At the evGW0@PBEsol level, ordered Cs0.5Li0.5I [P4/nmm] shows a calculated direct gap Eg,dir of 5.825 eV.